Computed values

Zn2GeF8 in C2/m, no. 12 by DFT-r2SCAN -> highest polar longitudinal frequency 677 cm-1